DFT results

r2SCAN+D4 gives trigonal BiSe (0001) (#164) a surface energy of 0.13 J m-2. r2SCAN shifted to the HSE06 gap gives triclinic Na8CmO6 (#2) a computed optical absorption onset relative to Eg of 0.04 eV, a photon energy at which the direct absorption coefficient reaches 10 μm⁻¹ of 1.73 eV, a direct absorption coefficient at 589 nm of 2.1 per μm and an ideal solar cell efficiency for a 0.5 μm thick absorber with direct absorption only of 25.1 %. r2SCAN+rVV10 gives the Mg(0001)/1L ZrS3 junction (remark: the sheet didn't stay whole) a Wad (unrelaxed) of 1.71 J m-2, an out-of-plane spacing between the 2D layer and the electrode of 2.23 Å, a contact work function of 3.82 eV and a vacuum level with the sheet relative to that without it of 0.942 eV. r²SCAN predicts that monoclinic NiSiAsP2 (#8) has a reflectivity (450 nm) of 44 %, a reflectivity (550 nm) of 46 %, a reflectivity (633 nm) of 43 % and a reflectivity (650 nm) of 42 %.